## Ca4Ga3Sn (Pmm2)
r²SCAN results
states at the Fermi level per eV per atom of its element (Ca 3d): 0.37
states at the Fermi level per eV per atom of its element (Ga 4s): 0.024
states at the Fermi level per eV per atom of its element (Ga 4p): 0.66
states at the Fermi level per eV per atom of its element (Sn 5s): 0.017
states at the Fermi level per eV per atom of its element (Sn 5p): 0.23

## GdCoC2 (Amm2)
r²SCAN results
mean Bader charge (Gd): 1.75 e
mean Bader charge (Co): 0.14 e
mean Bader charge (C): -0.95 e

## ordered CaMg2Te2.5S0.5 (C2/m)
GAM results
hole mass (harmonic mean over directions): 0.350 m_e
energy of mixing from CaMg2S3 and CaMg2Te3 in the P-3m1 structure: 58.13 meV/atom

## Ce(AsO4)F (Pnma)
r²SCAN results
hole mass (along a): 2.3 m_e
hole mass (along c): 4.3 m_e
hole mass (along b): 4.4 m_e